compound & space group & system & theory & result \\
\hline
WC-type ruthenium monoboride & - & - & r²SCAN & lowest principal value of ρ$_e$-ph at 300 K from r2SCAN with any correction for spin-orbit interaction 4.98 uOhm cm \\
Li$_4$Ag$_3$Se & Cmcm & spin-orbit: if heavy & r²SCAN & lowest principal value of ρ$_e$-ph at 300 K from r2SCAN with any correction for spin-orbit interaction 8.88 uOhm cm; ratio of worst-direction to best-direction resistivity in r2SCAN, after any SOC correction 455.73; ρ$_{ph}$(77 K) from Ziman's formula (r2SCAN, with any SOC correction) 2.27 uOhm cm; relative increase in electron-phonon resistivity with temperature at 300 K in r²SCAN (spin-orbit correction included, if any) 0.369 % per K; Drude relaxation time at 300 K 19.0 fs; intraband plasma energy at the r2SCAN level 4.34 eV \\